According to PBEsol, a thin film exposing the (100) face of TiCoPtGa intermetallic (≈10-Å-thick layer) has a DOS near E_F (about ±0.2 eV) of 0.716 states/eV per atom.